LDA gives ZnGa2GeN4 [I-42m] a unit cell volume (Z = 2) of 179.9 Å³ and a volume per atom of 11.24 Å³.
r2SCAN predicts that Li3LaN2 [P-3m1] has a unit cell volume (Z = 1) of 67.74 Å³.
r2SCAN predicts that Ni6Pt [C2/m] has a unit cell volume (14 atoms) of 159.2 Å³.
r2SCAN predicts that Na2UBr6 [Fm-3m] has a unit cell volume (36 atoms) of 1261 Å³ and a volume per atom of 35.04 Å³.
PET-MAD-S 1.6 (machine-learned potential) gives SrPdP [P63/mmc] a unit cell volume of 131.7 Å³ and a number of formula units Z of 2.
PBE predicts that Zr3Si7C7N3 [P3m1] has a unit cell volume (Z = 1) of 225.8 Å³ and a volume per atom of 11.29 Å³.
PET-OMat-S (machine-learned potential) gives Sn2SSe [P4/mmm] a unit cell volume of 105.5 Å³, a number of formula units Z of 1 and a volume per atom of 26.38 Å³.
r2SCAN+rVV10 predicts that H3PO4 [P21/c] has a unit cell volume of 302.1 Å³ and a number of atoms in the cell of 32.